With DFT (PBEsol), we obtain for tetragonal Na2AcCmPo4 (I-4m2, #119) a Hubbard-I f-to-conduction-band excitation energy of 5.2 eV.